1. pyrochlore Lu2Sn2O7: HSE calculated electronic band gap 4.40 eV
2. Rb2LaPuTe4 (P2/m): HSE calculated electronic band gap 1.74 eV
3. ScZnAlGe2 (P3m1): HSE calculated electronic band gap 0.00 eV
4. V3B (Cmcm): r²SCAN calculated electronic band gap 0.00 eV
5. C10H11N3O2 (P-1): HSE calculated electronic band gap 2.03 eV
6. Ru2NiCu5(11-20) slab (P3m1), 3.9-Å-thick slab: HISS calculated electronic band gap 0.00 eV
7. NaZnAs (P4/nmm): HSE calculated electronic band gap 1.20 eV
8. Ca2IrPd3Sb4 (P-4m2): r²SCAN calculated electronic band gap 0.00 eV